With DFT (r2SCAN), we obtain for TbAl$_{4}$ in #74 a CIELAB lightness L* of 85, a CIE 1976 a* coordinate of 1, a CIE b* of -1 and a CIELAB chroma C* of 1.
With DFT (r2SCAN), we obtain for Mn2GaN in P63/mmc a CIELAB lightness L* of 77, a CIE 1976 a* coordinate of 1, a CIE b* of 4 and a CIELAB chroma C* of 4.
With r2SCAN+rVV10, we obtain for MgIn$_{2}$Bi in #123 a CIELAB lightness L* of 88, a CIE 1976 a* coordinate of 3, a CIE b* of -4 and a CIELAB chroma C* of 4.
Calculations on Cs$_{2}$KZnF$_{6}$ in #225 with DFT (r2SCAN) yield a CIELAB lightness L* of 40, a CIE 1976 a* coordinate of -6, a CIE b* of -25 and a CIELAB chroma C* of 26.
With DFT (r2SCAN), we obtain for MoCr4Ru in F-43m a CIELAB lightness L* of 85, a CIE 1976 a* coordinate of 0.00, a CIE b* of 7 and a CIELAB chroma C* of 7.
With DFT (r2SCAN), we obtain for MgHfZnGa in #47 a CIELAB lightness L* of 77, a CIE 1976 a* coordinate of 0.00, a CIE b* of 0.00 and a CIELAB chroma C* of 0.00.
Calculations on Ti$_{6}$C$_{2}$O$_{2}$N in #12 with DFT (r2SCAN) yield a CIELAB lightness L* of 80, a CIE 1976 a* coordinate of -1, a CIE b* of 7 and a CIELAB chroma C* of 7.
Calculations on Ba2Pt6GaSn in C2/m with DFT (r2SCAN) yield a CIELAB lightness L* of 77, a CIE 1976 a* coordinate of 2, a CIE b* of -2 and a CIELAB chroma C* of 3.
Calculations on ZrIrZn in #63 with DFT (r2SCAN) yield a CIELAB lightness L* of 72, a CIE 1976 a* coordinate of 1, a CIE b* of 2 and a CIELAB chroma C* of 3.
With DFT (r2SCAN), we obtain for Y$_{3}$ReB$_{7}$ in #63 a CIELAB lightness L* of 70, a CIE 1976 a* coordinate of -1, a CIE b* of 4 and a CIELAB chroma C* of 4.
With DFT (r2SCAN), we obtain for CaRh$_{4}$O$_{8}$ in #166 a CIELAB lightness L* of 52, a CIE 1976 a* coordinate of -3, a CIE b* of -11 and a CIELAB chroma C* of 12.
With DFT (r2SCAN), we obtain for ThRu$_{2}$ in #227 a CIELAB lightness L* of 81, a CIE 1976 a* coordinate of 1, a CIE b* of 1 and a CIELAB chroma C* of 2.
Calculations on La2Ni4Ga3Ge in P-4m2 with DFT (r2SCAN) yield a CIELAB lightness L* of 79, a CIE 1976 a* coordinate of 0.00, a CIE b* of 9 and a CIELAB chroma C* of 9.
Calculations on Sr$_{3}$Zn$_{3}$Ga$_{8}$ in #71 with DFT (r2SCAN) yield a CIELAB lightness L* of 84, a CIE 1976 a* coordinate of -2, a CIE b* of -1 and a CIELAB chroma C* of 2.
Calculations on Ba$_{2}$Sr$_{2}$Pt$_{3}$ in #12 with DFT (r2SCAN) yield a CIELAB lightness L* of 65, a CIE 1976 a* coordinate of 1, a CIE b* of -7 and a CIELAB chroma C* of 7.
With DFT (r2SCAN), we obtain for La$_{2}$Pt$_{4}$GaSi$_{3}$ in #115 a CIELAB lightness L* of 73, a CIE 1976 a* coordinate of 5, a CIE b* of 5 and a CIELAB chroma C* of 7.
Calculations on Ni$_{6}$Cu$_{5}$As in #71 with DFT (r2SCAN) yield a CIELAB lightness L* of 82, a CIE 1976 a* coordinate of 0.00, a CIE b* of 6 and a CIELAB chroma C* of 6.
Calculations on Ba$_{2}$MgNiIn$_{6}$ in #166 with DFT (r2SCAN) yield a CIELAB lightness L* of 83, a CIE 1976 a* coordinate of 4, a CIE b* of 2 and a CIELAB chroma C* of 4.
With DFT (r2SCAN), we obtain for TiNb$_{2}$Ir$_{9}$ in #123 a CIELAB lightness L* of 83, a CIE 1976 a* coordinate of 0.00, a CIE b* of -2 and a CIELAB chroma C* of 2.
Calculations on Ni$_{2}$PdTe$_{6}$ in #162 with r2SCAN+rVV10 yield a CIELAB lightness L* of 87, a CIE 1976 a* coordinate of -2, a CIE b* of 6 and a CIELAB chroma C* of 7.
Calculations on Y$_{2}$PtGa in #11 with DFT (r2SCAN) yield a CIELAB lightness L* of 79, a CIE 1976 a* coordinate of -3, a CIE b* of 13 and a CIELAB chroma C* of 13.
With DFT (r2SCAN), we obtain for SrNi4Ge6 in I-42m a CIELAB lightness L* of 80, a CIE 1976 a* coordinate of 0.00, a CIE b* of 0.00 and a CIELAB chroma C* of 1.
Calculations on Y$_{2}$Ni$_{3}$PdAs$_{4}$ in #115 with DFT (r2SCAN) yield a CIELAB lightness L* of 76, a CIE 1976 a* coordinate of -2, a CIE b* of 1 and a CIELAB chroma C* of 2.
Calculations on Ni$_{2}$ZnGe$_{2}$ in #164 with DFT (r2SCAN) yield a CIELAB lightness L* of 79, a CIE 1976 a* coordinate of -2, a CIE b* of 6 and a CIELAB chroma C* of 6.